## CaMgSi (Pnma), (001) surface
r2SCAN+rVV10 results
surface formation energy: 1.1 J/m²

## orthorhombic Sc5MgAu6 (Immm)
DFT-r2SCAN results
imaginary part of the interband dielectric function at 3 eV: 7.7
imaginary part of the interband dielectric function at 5 eV: 8.7

## tetragonal Sr2MnSi2O7 (P-421m)
DFT-HSE06 results
remark: with a line 82% as strong at 1002 cm⁻¹
strongest IR-active phonon frequency from the HSE06 hybrid functional: 909 1/cm

## diamond (110) with a Nb3Pb overlayer
DFT-r2SCAN results
interface energy E_int: 2.80 J/m²

## monoclinic HfGe3O8 (P2/m), V_Hf×, supercell size: 48 atoms
r2SCAN+rVV10 results
remark: doubtful: the moment doesn't fit the electron count, so bands are partly filled on this k-mesh
net spin magnetic moment per cell: 3.889 Bohr magnetons
largest atomic spin magnetic moment: 0.764 Bohr magnetons

## hexagonal AgF (P63/mmc)
WC results
lowest optical-branch frequency at the BZ center (negative for an imaginary mode): 69.88 1/cm

## skippenite (Bi2Se2Te) (R-3m), Ge substituting for Te, 1 in 7
r2SCAN+D3(BJ)+SOC results
remark: doubtful: it includes the strain energy of another functional's geometry
substitutional energy: 2.4 eV

## rhombohedral Pb2SeBr2 (R-3m)
rev-vdW-DF2 results
remark: without LO-TO splitting
highest phonon wavenumber at q = 0 (without LO–TO splitting): 138 1/cm

## Ni2Ge on Si(110)
r2SCAN with HSE06 band edges results
Φ_Bn: 0.470 eV
Φ_Bp: 0.649 eV

## monoclinic Y2Pt3 (C2/m)
DFT-r2SCAN results
Y-4d N(E_F) per eV per Y atom: 0.55
Pt-5d N(E_F) per eV per Pt atom: 0.22

## CrRhAs (P-62m)
DFT-r2SCAN results
reflectance at a wavelength of 450 nm: 46 %
reflectance at a wavelength of 550 nm: 50 %
reflectance at a wavelength of 633 nm: 50 %
reflectance at a wavelength of 650 nm: 50 %

## cubic TiMoNbIr (F-43m), lattice fixed to that of TiTaNbIr
DFT-HSE06 results
average DOS within approximately ±0.2 eV of the Fermi level: 0.376 states/eV per atom
Fermi velocity averaged over the Fermi surface: 2.767 10⁵ m/s

## monoclinic PdAg8Au3 (P2/m)
DFT-r2SCAN results
single-crystal elastic constant C44: 25.8 GPa
single-crystal elastic constant C55: 30.6 GPa
single-crystal elastic constant C66: 36.0 GPa
single-crystal elastic constant C15: 13.1 GPa
single-crystal elastic constant C25: -14.2 GPa
single-crystal elastic constant C35: 3.6 GPa

## tetragonal Ca2ZrPt7P3 (I-4m2)
vdW-DF-cx results
average DOS within approximately ±0.4 eV of the Fermi level: 0.346 states/eV per atom

## tetragonal Sr2Ir4Sn3Bi (P-4m2)
DFT-r2SCAN results
unscreened free-carrier plasma energy ħω_p: 3.30 eV
minimum principal-axis bare plasma energy ħω_p,min: 1.90 eV
lowest plasmon energy: 12.40 eV
localized surface plasmon resonance quality factor −ε_1/ε_2 at 633 nm: 0.46
percentage of solar radiation absorbed by an opaque slab: 41 %
T_vis of a 10 nm film: 35 %

## orthorhombic Zr4N4At3Br (Fmm2)
rVV10 results
calculated smallest direct gap: 0.909 eV

## monoclinic C12H7CuN6O2 (P21)
r2SCAN+rVV10 results
magnetic moment per atom: 0.0 μ_B/atom

## tetragonal FeRh2Cu (P4/mmm)
DFT-r2SCAN results
average Bader charge of Fe: 0.73 e
average Bader charge of Rh: -0.45 e
average Bader charge of Cu: 0.16 e

## monoclinic Na3SbO4 (P2/c), electron carriers
r2SCAN + spin-orbit coupling results
maximum S²σ/τ at 300 K: 2.6 ×10¹⁰ W/(m K² s)
maximum S²σ/τ at 600 K: 7.2 ×10¹⁰ W/(m K² s)
maximum S²σ/τ at 900 K: 13 ×10¹⁰ W/(m K² s)

## tetragonal HfThF8 (I-4m2)
EV93 results
remark: doubtful
harmonic average of the effective mass of holes over crystal directions: 3.334 m0

## cubic ZrTaRu2 (Fm-3m)
r2SCAN+rVV10 results
remark: the magnetic order is undecided
maximum local magnetic moment: 0.19 Bohr magnetons
net magnetization: 0.05 T
Fermi-level spin polarization magnitude: 40 %
energy of the lowest non-ferromagnetic order relative to the ferromagnetic state: 1 meV per magnetic atom

## monoclinic Pd3Au2Sb2 (C2/m)
DFT-r2SCAN results
real permittivity ε′ at 633 nm: -4.6
absorptive part ε_2 of the complex permittivity for 633 nm light: 18

## hexagonal Sr2Pd7Al12 (P-6)
DFT-r2SCAN results
plasma frequency: 3.56 eV
Fermi-surface rms average of v_F: 4.85 ×10⁵ m/s
ρλ: 21.0 ×10⁻¹⁶ Ω m²
smallest intraband plasma frequency: 2.48 eV
largest principal plasma frequency: 5.07 eV
ρ × λ (best axis): 11.7 ×10⁻¹⁶ Ω m²

## rhombohedral AlV6N7 (R-3m)
DFT-r2SCAN results
magnetic moment per atom: 0.0 μ_B/atom